[r2SCAN + spin-orbit coupling] monoclinic SnAgLaTe3 (P2_1/m, no. 11), holes in the valence band (remark: The undoped crystal's own electrons and holes change the coefficient by 10 μV/K or more up to 10¹⁸ per cm³ at 900 K, and the second set's often at heavier doping and lower temperature too. Those values hang on the gap, and on giving electrons and holes the same relaxation time. r2SCAN usually makes a gap too narrow. HSE06 gives these bands a gap of 1.11 eV): Seebeck coefficient (1e+18 cm⁻³ doping, 300 K) = 392 uV/K, Seebeck coefficient (1e+19 cm⁻³ doping, 300 K) = 201 uV/K, Seebeck coefficient (1e+20 cm⁻³ doping, 300 K) = 63 uV/K
[r2SCAN + spin-orbit coupling] tetragonal Pt4Ti3Sb4 (I-42m, no. 121), holes in the valence band (remark: The undoped crystal's own electrons and holes change the coefficient by 10 μV/K or more up to 10¹⁹ per cm³ at 900 K, and the second set's often at heavier doping and lower temperature too. Those values hang on the gap, and on giving electrons and holes the same relaxation time. HSE06 gives these bands a gap of 1.37 eV): Seebeck coefficient (1e+18 cm⁻³ doping, 300 K) = 630 uV/K, Seebeck coefficient (1e+19 cm⁻³ doping, 300 K) = 434 uV/K, Seebeck coefficient (1e+20 cm⁻³ doping, 300 K) = 247 uV/K, Seebeck coefficient (1e+21 cm⁻³ doping, 300 K) = 93 uV/K